Simulation summary

crystal; symmetry; method; result
RbGe3NbO9; P-6c2; r2SCAN; "largest longitudinal e 0.03 C/m²; largest longitudinal d 0.3 pC/N; largest shear d 0.6 pC/N; size of hydrostatic d 0.0 pC/N; largest longitudinal g 4.0 mV m/N; largest thickness coupling k2 0.0 %"
Am2Ti3O8; C2/m; HSE06; calculated least direct gap 0.29 eV
C24H34Cl2N4NiO4P2S4; P-1; HSE06; "calculated least direct gap 3.87 eV; calculated band gap with spin-orbit coupling 3.81 eV"
Ni2RhSb; P4/mmm; r2SCAN; "permittivity at 633 nm (ε1) -7.8; permittivity at 633 nm (ε2) 34"